Calculated properties

the Boltzmann equation for a metal (r2SCAN, scaled by Ziman's formula, with PBEsol's spin-orbit correction) gives Zr₂SbO₂ (space group I4/mmm, No. 139) a phonon-limited resistivity at 77 K by Ziman's formula in r2SCAN, with any correction for spin-orbit coupling of 5.39 μΩ cm.
the Boltzmann equation for a metal (r2SCAN, scaled by Ziman's formula, with PBEsol's spin-orbit correction) predicts that Ta3Be2 (space group P4/mbm) has a phonon-limited resistivity at 77 K by Ziman's formula in r2SCAN, with any correction for spin-orbit coupling of 5.72 μΩ cm.